First-principles data

compound & symmetry & theory & result \\
\hline
Sc4Pt7Ga6 & Im-3m & r2SCAN meta-GGA & field gradient Vzz (Sc) 6.67 ×10²¹ V/m²; field gradient's asymmetry (Sc) 0.00; quadrupole coupling size (Sc) 35.5 MHz; highest NQR line (Sc) 7.61 MHz; field gradient Vzz (Ga) -1.87 ×10²¹ V/m²; field gradient's asymmetry (Ga) 0.00 \\
Sr3Hf2O7 & Ccce & r2SCAN meta-GGA & field gradient Vzz (Hf) 1.21 ×10²¹ V/m²; field gradient's asymmetry (Hf) 0.04; quadrupole coupling size (Hf) 98.3 MHz; highest NQR line (Hf) 21.1 MHz \\
LiRuO4 & Cmcm & r2SCAN meta-GGA & field gradient Vzz (Li) -0.04 ×10²¹ V/m²; field gradient Vzz (Ru) -1.15 ×10²¹ V/m²; field gradient's asymmetry (Ru) 1; quadrupole coupling size (Ru) 12.8 MHz; highest NQR line (Ru) 3.39 MHz \\
4H-BaMnO3 & - & r2SCAN+U & field gradient Vzz (Mn) -0.75 ×10²¹ V/m²; field gradient's asymmetry (Mn) 0.00; quadrupole coupling size (Mn) 6.00 MHz; highest NQR line (Mn) 1.80 MHz \\
Na2Ag2TiS4 & I-42m & r2SCAN+rVV10 & field gradient Vzz (Ti) -0.75 ×10²¹ V/m²; field gradient's asymmetry (Ti) 0.00; quadrupole coupling size (Ti) 4.50 MHz; highest NQR line (Ti) 0.964 MHz; field gradient Vzz (S) 4.27 ×10²¹ V/m²; field gradient's asymmetry (S) 0.52 \\
La2CoAl4Ge2 & I4/mmm & r2SCAN meta-GGA & field gradient Vzz (Ge) 1.37 ×10²¹ V/m²; field gradient's asymmetry (Ge) 0.00; quadrupole coupling size (Ge) 6.50 MHz; highest NQR line (Ge) 1.08 MHz \\
HfRhAl & Pnma & r2SCAN meta-GGA & field gradient Vzz (Hf) 12.1 ×10²¹ V/m²; field gradient's asymmetry (Hf) 0.33; quadrupole coupling size (Hf) 984 MHz; highest NQR line (Hf) 209 MHz; field gradient Vzz (Rh) 13.0 ×10²¹ V/m²; field gradient's asymmetry (Rh) 0.75 \\
Y3Ir2Pd & Cmmm & r2SCAN meta-GGA & field gradient Vzz (Pd) -1.31 ×10²¹ V/m²; field gradient's asymmetry (Pd) 0.79; quadrupole coupling size (Pd) 20.9 MHz; highest NQR line (Pd) 5.71 MHz \\
Ho5PdSb2 & Pnma & r2SCAN+rVV10 & field gradient Vzz (Pd) 9.12 ×10²¹ V/m²; field gradient's asymmetry (Pd) 0.16; quadrupole coupling size (Pd) 145 MHz; highest NQR line (Pd) 43.4 MHz; field gradient Vzz (Sb) -5.59 ×10²¹ V/m²; field gradient's asymmetry (Sb) 0.80 \\
Mg4RhPd2Au & R-3m & r2SCAN meta-GGA & field gradient Vzz (Rh) -0.92 ×10²¹ V/m²; field gradient's asymmetry (Rh) 0.00 \\
Na2TeO3 & P2_1/c & r2SCAN meta-GGA & field gradient Vzz (Te) -44.7 ×10²¹ V/m²; field gradient's asymmetry (Te) 0.04 \\
La2W2C3 & C2/m & r2SCAN meta-GGA & field gradient Vzz (La) -17.0 ×10²¹ V/m²; field gradient's asymmetry (La) 0.36; quadrupole coupling size (La) 84.8 MHz; highest NQR line (La) 17.9 MHz; field gradient Vzz (W) -47.4 ×10²¹ V/m²; field gradient's asymmetry (W) 0.31 \\
Zr3Pd & Cmcm & r2SCAN meta-GGA & field gradient Vzz (Pd) 12.2 ×10²¹ V/m²; field gradient's asymmetry (Pd) 0.02; quadrupole coupling size (Pd) 195 MHz; highest NQR line (Pd) 58.4 MHz \\
Sc2Cu2Sn & Cmmm & r2SCAN meta-GGA & field gradient Vzz (Sc) -0.98 ×10²¹ V/m²; field gradient's asymmetry (Sc) 0.44; quadrupole coupling size (Sc) 5.23 MHz; highest NQR line (Sc) 1.10 MHz; field gradient Vzz (Cu) 6.32 ×10²¹ V/m²; field gradient's asymmetry (Cu) 0.82 \\
LaYGe2 & Amm2 & r2SCAN meta-GGA & field gradient Vzz (La) -4.63 ×10²¹ V/m²; field gradient's asymmetry (La) 0.60; quadrupole coupling size (La) 23.0 MHz; highest NQR line (La) 4.75 MHz; field gradient Vzz (Y) 2.13 ×10²¹ V/m²; field gradient's asymmetry (Y) 0.02 \\
Sc4NiRu3 & P4/mmm & r2SCAN meta-GGA & field gradient Vzz (Sc) 0.69 ×10²¹ V/m²; field gradient's asymmetry (Sc) 0.84; quadrupole coupling size (Sc) 3.69 MHz; highest NQR line (Sc) 0.731 MHz \\
Bi3Ga5O12 & Ia-3d & r2SCAN meta-GGA & field gradient Vzz (Bi) -18.3 ×10²¹ V/m²; field gradient's asymmetry (Bi) 0.68; quadrupole coupling size (Bi) 186 MHz; highest NQR line (Bi) 29.9 MHz; field gradient Vzz (O) 5.18 ×10²¹ V/m²; field gradient's asymmetry (O) 0.46 \\
KCeInSe3 & P21/m & r2SCAN+rVV10 & field gradient Vzz (K) -1.52 ×10²¹ V/m²; field gradient's asymmetry (K) 0.90; quadrupole coupling size (K) 2.22 MHz; highest NQR line (K) 1.25 MHz; field gradient Vzz (In) -6.00 ×10²¹ V/m²; field gradient's asymmetry (In) 0.80 \\
Mo4ZnGaC2 & P-6m2 & r2SCAN meta-GGA & field gradient Vzz (Zn) -5.80 ×10²¹ V/m²; field gradient's asymmetry (Zn) 0.00; quadrupole coupling size (Zn) 17.1 MHz; highest NQR line (Zn) 5.13 MHz; field gradient Vzz (Ga) -12.3 ×10²¹ V/m²; field gradient's asymmetry (Ga) 0.00 \\
SrYAuTe3 & Pnma & r2SCAN+rVV10 & field gradient Vzz (Sr) 2.80 ×10²¹ V/m²; field gradient's asymmetry (Sr) 0.75; quadrupole coupling size (Sr) 20.6 MHz; highest NQR line (Sr) 3.28 MHz; field gradient Vzz (Y) -2.10 ×10²¹ V/m²; field gradient's asymmetry (Y) 0.36 \\
Rh2IrZn8 & Immm & r2SCAN meta-GGA & field gradient Vzz (Rh) 7.11 ×10²¹ V/m²; field gradient's asymmetry (Rh) 0.80 \\
Hf3Ru3GeSi2 & P-62m & r2SCAN meta-GGA & field gradient Vzz (Si) 0.03 ×10²¹ V/m² \\
Ra2HIO6 & Cm & r2SCAN meta-GGA & field gradient Vzz (Ra) 13.8 ×10²¹ V/m²; field gradient's asymmetry (Ra) 0.35; field gradient Vzz (H) 4.08 ×10²¹ V/m²; field gradient's asymmetry (H) 0.03; quadrupole coupling size (H) 0.282 MHz; highest NQR line (H) 0.214 MHz \\
C16H13ClO2S & P-1 & r2SCAN+rVV10 & field gradient Vzz (S) -19.4 ×10²¹ V/m²; field gradient's asymmetry (S) 0.21; quadrupole coupling size (S) 32.5 MHz; highest NQR line (S) 16.4 MHz; field gradient Vzz (Cl) 34.7 ×10²¹ V/m²; field gradient's asymmetry (Cl) 0.10 \\
Fr2Pd3Po4 & Fmmm & r2SCAN+rVV10 & field gradient Vzz (Fr) 16.1 ×10²¹ V/m²; field gradient's asymmetry (Fr) 0.49; field gradient Vzz (Po) 9.32 ×10²¹ V/m²; field gradient's asymmetry (Po) 0.38 \\
GdFe4P12 & Im-3 & r2SCAN meta-GGA & field gradient Vzz (Gd) 0.00 ×10²¹ V/m²; field gradient Vzz (Fe) 3.51 ×10²¹ V/m²; field gradient's asymmetry (Fe) 0.00; field gradient Vzz (P) -5.52 ×10²¹ V/m²; field gradient's asymmetry (P) 0.66 \\
Rb3Ac(BO3)2 & P-3m1 & r2SCAN meta-GGA & field gradient Vzz (Ac) -5.41 ×10²¹ V/m²; field gradient's asymmetry (Ac) 0.00; field gradient Vzz (B) 2.67 ×10²¹ V/m²; field gradient's asymmetry (B) 0.00; quadrupole coupling size (B) 2.62 MHz; highest NQR line (B) 1.31 MHz \\
CuBSe2 & Pna21 & r2SCAN meta-GGA & field gradient Vzz (Cu) 1.62 ×10²¹ V/m²; field gradient's asymmetry (Cu) 0.03; quadrupole coupling size (Cu) 8.60 MHz; highest NQR line (Cu) 4.30 MHz; field gradient Vzz (B) 0.181 ×10²¹ V/m²; field gradient's asymmetry (B) 0.87 \\
In5Ga5Sn & P-6m2 & r2SCAN meta-GGA & field gradient Vzz (Sn) 2.18 ×10²¹ V/m²; field gradient's asymmetry (Sn) 0.00 \\
C7H3NO6U & P21/c & r2SCAN+rVV10 & field gradient Vzz (U) 107 ×10²¹ V/m²; field gradient's asymmetry (U) 0.17; field gradient Vzz (N) -7.34 ×10²¹ V/m²; field gradient's asymmetry (N) 0.20; quadrupole coupling size (N) 3.63 MHz; highest NQR line (N) 2.90 MHz \\
Cs2Ag2Cl5 & P4/mmm & r2SCAN+rVV10 & field gradient Vzz (Ag) -3.83 ×10²¹ V/m²; field gradient's asymmetry (Ag) 0.00 \\
C17H18O & P-1 & r2SCAN+rVV10 & field gradient Vzz (O) -18.1 ×10²¹ V/m²; field gradient's asymmetry (O) 0.31; quadrupole coupling size (O) 11.2 MHz; highest NQR line (O) 3.31 MHz \\